Task: estimate the DFT-r2SCAN result for AlBS₄Zn [I4̄].
Answer: electronic dielectric constant used for the polaron calculation 5.15, zero-frequency permittivity ε(0) used in polaron modelling 7.7 and mean longitudinal optical phonon energy ħω_LO 46 meV